| formula | space group | method | remark | result | observed |
|---|---|---|---|---|---|
| CaAl2S4 | Cccm | r2SCAN | - | E above hull 14 meV/atom; cohesive energy of the solid 4.64 eV/atom; mass per unit volume 2.40 g/cm^3 | - |
| Ba4PuS6 | R-3c | r²SCAN+rVV10 | - | E above hull 0.0 meV/atom; cohesive energy of the solid 5.13 eV/atom; mass per unit volume 5.05 g/cm^3; DFT+SOC formation energy -2.324 eV/atom | - |
| BaZrO3 (barium zirconium oxide) | I4/mcm | r2SCAN | - | E above hull 0.0 meV/atom; cohesive energy of the solid 6.85 eV/atom; mass per unit volume 6.18 g/cm^3 | BaZrO3 (cubic perovskite, Pm-3m): density = 6.24 g/cm³ |
| double perovskite OsSm2LiO6 | - | r2SCAN | 4f levels left out | E above hull 0.0 meV/atom; mass per unit volume 8.33 g/cm^3; total moment (4f moments not included) 0.00 μB per formula unit; DFT+SOC formation energy -2.697 eV/atom | - |
| hematophanite (Fe3Pb4O8Cl) | - | r²SCAN+U | - | E above hull 19 meV/atom; mass per unit volume 8.14 g/cm^3; DFT+SOC formation energy -1.427 eV/atom | density = 7.7 g/cm³ (hematophanite) |
| GaFrO2 | Ima2 | r2SCAN | - | E above hull 0.0 meV/atom; mass per unit volume 7.26 g/cm^3; DFT+SOC formation energy -1.915 eV/atom | - |
| C8H12CuN4O6V2 | P21/c | r²SCAN+rVV10 | - | E above hull 177 meV/atom; cohesive energy of the solid 4.89 eV/atom; mass per unit volume 2.19 g/cm^3 | - |
| YBaF5 | C2/c | r2SCAN | - | E above hull 144 meV/atom; cohesive energy of the solid 5.76 eV/atom; mass per unit volume 3.58 g/cm^3 | - |
| ScSr3P3 | Pnma | r²SCAN+rVV10 | - | E above hull 0.0 meV/atom; cohesive energy of the solid 4.37 eV/atom; mass per unit volume 3.44 g/cm^3 | - |
| WLa3O7 | P2_1/m | r²SCAN+U | - | E above hull 10 meV/atom; mass per unit volume 7.24 g/cm^3 | - |
| C10H12La2O16 | P2_1/c | r²SCAN+rVV10 | - | E above hull 126 meV/atom; cohesive energy of the solid 5.25 eV/atom; mass per unit volume 2.79 g/cm^3 | - |
| TlSrPuCl6 | P-31c | r²SCAN+U | - | E above hull 51 meV/atom; mass per unit volume 3.97 g/cm^3 | - |
| Al2Si4O12 | P-1 | r²SCAN+rVV10 | - | E above hull 82 meV/atom; cohesive energy of the solid 6.29 eV/atom; mass per unit volume 2.77 g/cm^3 | - |
| MgSe2 | P6_3/mmc | r²SCAN+rVV10 | - | E above hull 131 meV/atom; cohesive energy of the solid 3.28 eV/atom; mass per unit volume 4.12 g/cm^3 | - |
| InNa5S4 | P2_1/m | r2SCAN | - | E above hull 0.0 meV/atom; cohesive energy of the solid 3.19 eV/atom; mass per unit volume 2.56 g/cm^3 | - |
| weberite-type CrMgNa2F7 | - | r²SCAN+U | - | E above hull 0.0 meV/atom; mass per unit volume 3.15 g/cm^3 | - |